{"formula": "Sr6PdZn5", "sg": "Cmmm", "xc": "r2SCAN", "nearest-neighbour Sr–Zn distance [Å]": 3.26, "nearest-neighbour Sr–Pd distance [Å]": 3.27}
{"formula": "V₅Mo₆Mn", "sg": "Immm", "xc": "r2SCAN", "nearest-neighbour Mo–Mn distance [Å]": 2.62, "nearest-neighbour V–Mo distance [Å]": 2.62}
{"formula": "KMoCl₅", "sg": "C2/c", "xc": "r²SCAN+U+rVV10", "nearest-neighbour Mo–Cl distance [Å]": 2.35, "nearest-neighbour K–Cl distance [Å]": 3.07}
{"formula": "Y₃Pd₇P₄", "sg": "C2/m", "xc": "r2SCAN", "nearest-neighbour Pd–P distance [Å]": 2.43, "nearest-neighbour Y–P distance [Å]": 2.93}
{"formula": "C₈H₇Cl₄N₂O₂", "sg": "P2₁/m", "xc": "r²SCAN+rVV10", "nearest-neighbour H–N distance [Å]": 1.02, "nearest-neighbour C–H distance [Å]": 1.09, "nearest-neighbour C–N distance [Å]": 1.15, "nearest-neighbour C–O distance [Å]": 1.26, "distance between nearest carbon atoms [Å]": 1.37, "nearest-neighbour C–Cl distance [Å]": 1.71}
{"formula": "Ru₃Zn", "sg": "P6̄m2", "xc": "r2SCAN", "distance between nearest ruthenium atoms [Å]": 2.59, "nearest-neighbour Ru–Zn distance [Å]": 2.70}
{"formula": "Y₆Co₂Al", "sg": "Immm", "xc": "r2SCAN", "distance between nearest cobalt atoms [Å]": 2.16, "nearest-neighbour Y–Co distance [Å]": 2.83, "nearest-neighbour Y–Al distance [Å]": 3.02}
{"formula": "C₁₃H₁₂F₃N₅", "sg": "P1̄", "xc": "r²SCAN+rVV10", "nearest-neighbour C–H distance [Å]": 1.08, "nearest-neighbour C–N distance [Å]": 1.32, "nearest-neighbour C–F distance [Å]": 1.35, "distance between nearest nitrogen atoms [Å]": 1.35, "distance between nearest carbon atoms [Å]": 1.38}
{"formula": "K₂PbNiF₆", "sg": "Pmmn", "xc": "r²SCAN+U", "nearest-neighbour Ni–F distance [Å]": 1.99, "nearest-neighbour Pb–F distance [Å]": 2.40, "nearest-neighbour K–F distance [Å]": 2.65}
{"formula": "FeNi5Ir6", "sg": "Immm", "xc": "r2SCAN", "nearest-neighbour Ni–Ir distance [Å]": 2.57, "nearest-neighbour Fe–Ir distance [Å]": 2.59}
{"formula": "W₃B", "sg": "Cmcm", "xc": "r2SCAN", "nearest-neighbour W–B distance [Å]": 2.30}
{"formula": "C₁₂H₁₀N₂O₅Pb", "sg": "Cc", "xc": "r²SCAN+rVV10", "nearest-neighbour H–O distance [Å]": 0.99, "nearest-neighbour H–C distance [Å]": 1.08, "nearest-neighbour C–O distance [Å]": 1.26, "nearest-neighbour N–C distance [Å]": 1.33, "distance between nearest carbon atoms [Å]": 1.39, "nearest-neighbour Pb–O distance [Å]": 2.48}